Calculations on Ag2MgSiSe4 (space group I-42m) with r²SCAN and r²SCAN+rVV10 (remark: signs depend on the cell's orientation) yield an ionic contribution to the Pockels coefficient r41 of 0.82 pm/V and an ionic contribution to the Pockels coefficient r63 of 0.29 pm/V. With DFT-r2SCAN, we obtain for tetragonal ordered BeGe0.5Si0.5As2 (space group I-4, no. 82) (remark: signs depend on the cell's orientation) an ionic contribution to the Pockels coefficient r63 of 0.25 pm/V, an ionic contribution to the Pockels coefficient r41 of 0.40 pm/V, an ionic contribution to the Pockels coefficient r13 of -0.07 pm/V and an ionic contribution to the Pockels coefficient r51 of -0.02 pm/V. With r²SCAN and r²SCAN+rVV10, we obtain for tetragonal AgGaSiSe4 (space group I-4, no. 82) (remark: signs depend on the cell's orientation) an ionic contribution to the Pockels coefficient r41 of -1.17 pm/V, an ionic contribution to the Pockels coefficient r63 of -0.45 pm/V, an ionic contribution to the Pockels coefficient r13 of 0.06 pm/V and an ionic contribution to the Pockels coefficient r51 of -0.09 pm/V. With DFT-r2SCAN, we obtain for langasite-type Sr3Al3TaSi2O14 (remark: signs depend on the cell's orientation) an ionic contribution to the Pockels coefficient r11 of 0.36 pm/V and an ionic contribution to the Pockels coefficient r41 of -0.04 pm/V. With DFT-r2SCAN, we obtain for KLiBeF4 (space group P63) (remark: signs depend on the cell's orientation) an ionic contribution to the Pockels coefficient r33 of -0.45 pm/V, an ionic contribution to the Pockels coefficient r41 of 0.21 pm/V, an ionic contribution to the Pockels coefficient r13 of 0.05 pm/V and an ionic contribution to the Pockels coefficient r51 of -0.04 pm/V. Calculations on tetragonal Zn3BeSe4 (space group I-42m, no. 121) with DFT-r2SCAN (remark: signs depend on the cell's orientation) yield an ionic contribution to the Pockels coefficient r63 of 0.10 pm/V and an ionic contribution to the Pockels coefficient r41 of 0.07 pm/V. With r²SCAN and r²SCAN+rVV10, we obtain for 4H-GaSe (remark: signs depend on the cell's orientation) an ionic contribution to the Pockels coefficient r33 of 0.06 pm/V, an ionic contribution to the Pockels coefficient r51 of 0.03 pm/V and an ionic contribution to the Pockels coefficient r13 of 0.02 pm/V. Calculations on tetragonal Ca4BiPO (space group I4mm, no. 107) with DFT-r2SCAN (remark: signs depend on the cell's orientation) yield an ionic contribution to the Pockels coefficient r13 of 1.45 pm/V, an ionic contribution to the Pockels coefficient r33 of 0.08 pm/V and an ionic contribution to the Pockels coefficient r51 of -0.03 pm/V. With DFT-r2SCAN, we obtain for tetragonal Al2SiSe (space group I-42d, no. 122) (remark: signs depend on the cell's orientation) an ionic contribution to the Pockels coefficient r63 of -0.04 pm/V and an ionic contribution to the Pockels coefficient r41 of -0.30 pm/V. Calculations on orthorhombic Li2GeO3 (space group Cmc21, no. 36) with DFT-r2SCAN (remark: signs depend on the cell's orientation) yield an ionic contribution to the Pockels coefficient r33 of 1.60 pm/V, an ionic contribution to the Pockels coefficient r42 of -0.49 pm/V, an ionic contribution to the Pockels coefficient r13 of 0.00 pm/V, an ionic contribution to the Pockels coefficient r23 of -0.05 pm/V and an ionic contribution to the Pockels coefficient r51 of -0.26 pm/V. Calculations on trigonal SrSiTeO6 (space group P312, no. 149) with DFT-r2SCAN (remark: signs depend on the cell's orientation) yield an ionic contribution to the Pockels coefficient r22 of 0.29 pm/V and an ionic contribution to the Pockels coefficient r41 of 0.03 pm/V. With r²SCAN and r²SCAN+rVV10, we obtain for hexagonal ordered W0.25Mo0.75Se2 (space group P-6m2, no. 187) (remark: signs depend on the cell's orientation) an ionic contribution to the Pockels coefficient r22 of -0.01 pm/V. Calculations on Ag2CdSiSe4 (space group I-42m) with r²SCAN and r²SCAN+rVV10 (remark: signs depend on the cell's orientation) yield an ionic contribution to the Pockels coefficient r63 of 1.17 pm/V and an ionic contribution to the Pockels coefficient r41 of 0.82 pm/V. Calculations on Nb2Co2AlSb (space group I-42d) with DFT-r2SCAN (remark: signs depend on the cell's orientation) yield an ionic contribution to the Pockels coefficient r63 of 0.79 pm/V and an ionic contribution to the Pockels coefficient r41 of 0.74 pm/V. Calculations on tetragonal AgInSiSe4 (space group I-4, no. 82) with r²SCAN and r²SCAN+rVV10 (remark: signs depend on the cell's orientation) yield an ionic contribution to the Pockels coefficient r41 of -1.01 pm/V, an ionic contribution to the Pockels coefficient r63 of -0.83 pm/V, an ionic contribution to the Pockels coefficient r13 of 0.02 pm/V and an ionic contribution to the Pockels coefficient r51 of -0.09 pm/V. Calculations on orthorhombic Mg3WN4 (space group Pmn21, no. 31) with DFT-r2SCAN (remark: signs depend on the cell's orientation) yield an ionic contribution to the Pockels coefficient r13 of 0.02 pm/V, an ionic contribution to the Pockels coefficient r51 of 0.01 pm/V, an ionic contribution to the Pockels coefficient r33 of -0.79 pm/V, an ionic contribution to the Pockels coefficient r42 of 0.15 pm/V and an ionic contribution to the Pockels coefficient r23 of 0.30 pm/V. Calculations on Sc2Zr5O13 (space group R3) with DFT-r2SCAN (remark: signs depend on the cell's orientation) yield an ionic contribution to the Pockels coefficient r13 of 0.84 pm/V, an ionic contribution to the Pockels coefficient r33 of 0.40 pm/V, an ionic contribution to the Pockels coefficient r51 of 0.14 pm/V, an ionic contribution to the Pockels coefficient r22 of -0.11 pm/V, an ionic contribution to the Pockels coefficient r11 of -0.11 pm/V and an ionic contribution to the Pockels coefficient r41 of 0.03 pm/V. With DFT-r2SCAN, we obtain for orthorhombic BaB4S7 (space group Pmn21, no. 31) (remark: signs depend on the cell's orientation) an ionic contribution to the Pockels coefficient r33 of -0.44 pm/V, an ionic contribution to the Pockels coefficient r51 of -0.19 pm/V, an ionic contribution to the Pockels coefficient r13 of 0.27 pm/V, an ionic contribution to the Pockels coefficient r23 of -0.11 pm/V and an ionic contribution to the Pockels coefficient r42 of 0.03 pm/V. With DFT-r2SCAN, we obtain for La3CdAlS7 (space group P63) (remark: signs depend on the cell's orientation) an ionic contribution to the Pockels coefficient r13 of -2.17 pm/V, an ionic contribution to the Pockels coefficient r51 of -0.31 pm/V, an ionic contribution to the Pockels coefficient r41 of -0.07 pm/V and an ionic contribution to the Pockels coefficient r33 of -0.12 pm/V. With DFT-r2SCAN, we obtain for tetragonal ordered Ba0.5Ca0.5TiN2 (space group P4mm, no. 99) (remark: signs depend on the cell's orientation) an ionic contribution to the Pockels coefficient r51 of -0.21 pm/V, an ionic contribution to the Pockels coefficient r13 of 0.02 pm/V and an ionic contribution to the Pockels coefficient r33 of 1.96 pm/V. With DFT-r2SCAN, we obtain for monoclinic Ta2O5 (space group Cm, no. 8) (remark: signs depend on the cell's orientation) an ionic contribution to the Pockels coefficient r33 of -1.37 pm/V, an ionic contribution to the Pockels coefficient r11 of -1.45 pm/V, an ionic contribution to the Pockels coefficient r51 of -1.22 pm/V, an ionic contribution to the Pockels coefficient r62 of 1.18 pm/V, an ionic contribution to the Pockels coefficient r13 of -0.77 pm/V and an ionic contribution to the Pockels coefficient r21 of -0.92 pm/V. With DFT-r2SCAN, we obtain for orthorhombic ordered Mg0.75Cd0.25O (space group Pmn21, no. 31) (remark: signs depend on the cell's orientation) an ionic contribution to the Pockels coefficient r33 of -2.04 pm/V, an ionic contribution to the Pockels coefficient r13 of 0.78 pm/V, an ionic contribution to the Pockels coefficient r23 of 0.75 pm/V, an ionic contribution to the Pockels coefficient r42 of 0.62 pm/V and an ionic contribution to the Pockels coefficient r51 of 0.56 pm/V.